Computed values

Q: What does r²SCAN+U give for bixbyite-type Fe2O3?
A: The average self-force constant of Fe is 235 N/m and the average self-force constant of O is 194 N/m.

Q: What does r²SCAN+rVV10 give for La2AgInTe5 (Cmc2_1, no. 36)?
A: The volume is 31 Å^3/atom.

Task: estimate the r²SCAN result for a neutral La vacancy in La3YO6 (Ia-3) (La-rich).
Answer: defect formation enthalpy ΔHf 12.6 eV

Q: What does r²SCAN give for Gd2Hf2O7 (Fd-3m, no. 227)?
A: The volume is 13 Å^3/atom.

Q: What does r²SCAN give for Sn3GeO8 (010) (Immm, no. 71) (terminated by 2 O, with Sn3GeO4 beneath, from the bulk band edges)?
A: The surface electron affinity χ is 6.5 eV.

Q: What does r²SCAN give for pyrochlore Pb2Rh2O7?
A: The mass density is 9.24 g/cm3, the energy above the lowest-energy combination of other phases is -86 meV atom⁻¹ and the crystal binding energy relative to isolated atoms is 4.39 eV per atom.

Task: estimate the r²SCAN+rVV10 result for Ga2Al4As3Sb3 (P3m1, no. 156).
Answer: enthalpy of formation -0.3 eV per atom

Q: What does r²SCAN+rVV10 give for amorphous (HfO2)0.817(Nb2O5)0.148(Bi2O3)0.036 (remark: a learned potential made the glass)?
A: The ρ is 7.89 g/cm3.

Q: What does r²SCAN give for Ca4Ti3SnSi4O20 (P-1)?
A: The second-order elastic constant C11 is 243 GPa, the second-order elastic constant C12 is 101 GPa, the second-order elastic constant C13 is 88.9 GPa, the second-order elastic constant C22 is 240 GPa, the second-order elastic constant C23 is 73.3 GPa and the second-order elastic constant C33 is 238 GPa.

Task: estimate the PBEsol result for ZnO (P6_3mc, no. 186).
Answer: volume 12 Å^3/atom

Task: estimate the r²SCAN result for Cm4TiO4Se4 (C2/m, no. 12).
Answer: minimum Ti–O interatomic distance 1.90 Å, Cm–O nearest-neighbor distance 2.30 Å, minimum Ti–Se interatomic distance 2.65 Å and Cm–Se nearest-neighbor distance 3.06 Å

Task: estimate the r²SCAN shifted to the HSE06 gap+SOC result for PoO(SeO3) (Ima2, no. 46).
Answer: n∞ 2.19, electronic part of the relative permittivity (εel) 4.79, real part of the complex refractive index at 589 nm 2.30, long-wavelength birefringence 0.154, birefringence Δn at 589 nm 0.197 and Abbe value 14